MnV4S8 in P63/mmc by r2SCAN shifted to the HSE06 gap -> long-wavelength refractive index 4.00, electronic dielectric constant 16.0, index of refraction n for 589 nm light 3.80, Δn (long-wavelength limit) 0.837, Δn(589 nm) 0.677, absorption threshold for vertical transitions at α = 1 μm⁻¹ 1.04 eV
Ba2AlPuS5 in Cmc21 by r2SCAN+rVV10 -> Vzz(Al) -1.95 ×10²¹ V/m², ηQ(Al) 0.44, Al NQCC (absolute value) 6.90 MHz, maximum aluminum nuclear quadrupole resonance (NQR) frequency 2.00 MHz
MnFePd2 in P4/mmm by r2SCAN meta-GGA -> total magnetic moment per atom 0.0 μ_B/atom
C19H11NO2RuS in P-1 by r2SCAN+rVV10 -> E_hull 221 meV/atom, cohesive energy Ec 5.57 eV atom⁻¹, mass per unit volume 1.83 g/cm³
C8H8CdN6S2 in P21/c by r2SCAN+rVV10 -> bulk modulus divided by modulus of rigidity 2.12, longitudinal sound velocity 3.56 km s⁻¹, transverse sound velocity 1.91 km s⁻¹, average speed of sound 2.14 km s⁻¹, θ_Debye 280 K, minimum phonon thermal conductivity 0.80 W/(m K)
zircon-type ScAsO4 in I41/amd by r2SCAN+rVV10 -> average volume per atom 11 Å³/atom
CsCuMnSe2 in Cmme by r2SCAN+rVV10 -> electron band mass 0.58 m_e
Au3Ag2Bi3 in P63/mcm, neutral Ag-on-Au antisite defect, periodic cell with 32 atoms by r2SCAN meta-GGA (remark: doubtful: the cells may differ in a second way, such as a distortion that only some of them made, so their differences needn't come from the stated change) -> avg. 1NN radial relaxation around the defect (+ outward, − inward) -0.026 Å, greatest distance moved by any host atom 0.252 Å
MgCd6ZnS8 in P-42m, at p = 1 GPa by GLLB-SC -> theoretical band gap 2.9 eV
SO3 in P21/c by r2SCAN+rVV10 -> number of electrons in occupied 3p states per S atom 1.5, VBM-referenced center of mass of the occupied S 3p partial DOS -6.34 eV, number of electrons in occupied 2p states per O atom 4.7, VBM-referenced center of mass of the occupied O 2p partial DOS -2.55 eV
Sr2AgCu2V3O12 in C2/c by r2SCAN+U -> B0 97 GPa
KOCN in Ima2 by r2SCAN meta-GGA -> effective mass of electrons along the crystallographic a axis 0.52 m_e, electron effective mass me* along the b direction 0.65 m_e, me* along c 0.66 m_e